Calculations on SnAgSb (F-43m, no. 216) with DFT-PBEsol yield a volume of the unit cell of 305.5 Å³ and a number of formula units Z of 4.